First-principles data

FeCo4Zn [Cmmm] by r2SCAN -> unit-cell volume (12 atoms) 136.7 Å³